First-principles data

orthorhombic intermetallic Sc₃Co₂Ga₉ (Immm); r²SCAN; largest atomic magnetic moment: 0.96 Bohr magnetons; net magnetization: 0.00 T; magnitude of the spin polarization at the Fermi level: 0.00 %; FM stabilisation energy against the most favourable competing order: -24 meV per magnetic atom